First-principles data

When delafossite AlCuO2 [R-3m, #166] is calculated with PBE+U, the conventional cell volume (hexagonal axes) is 124.4 Å³ and the number of atoms in the cell is 12.
When In4Y2O9 [P-3c1, #165] is calculated with r2SCAN meta-GGA, the conventional cell volume (Z = 2) is 413.4 Å³ and the volume per atom is 13.78 Å³.
We ran AM05 on TaNbN2 [Fmmm] and found that its conventional cell volume (48 atoms) is 598.1 Å³ and its volume per atom is 12.46 Å³.
We ran DFT (PBEsol) on CoCu5Al6 [C2/m] and found that its conventional cell volume (24 atoms) is 301.0 Å³.